{"formula": "TaMoIr2", "sg": "P4/mmm", "case": "Pt substituting for Ir, 1 in 16", "xc": "DFT (r2SCAN)", "electronic DOS in a window of about ±0.4 eV centered on the Fermi energy [states/eV per atom]": 0.687}